Computed values

V4Cr2Mn3 (space group P-3m1) by r2SCAN => 3d-projected electron count per V site in the occupied bands 3.9, V 3d-band center vs. EF (occupied states) -1.76 eV, 3d-projected electron count per Cr site in the occupied bands 5.2, Cr 3d-band center vs. EF (occupied states) -1.90 eV, 3d-projected electron count per Mn site in the occupied bands 5.7, Mn 3d-band center vs. EF (occupied states) -2.61 eV
YIr2B (space group P6222, No. 180) by r2SCAN => closest Ir–B contact distance 2.09 Å, closest Y–B contact distance 2.97 Å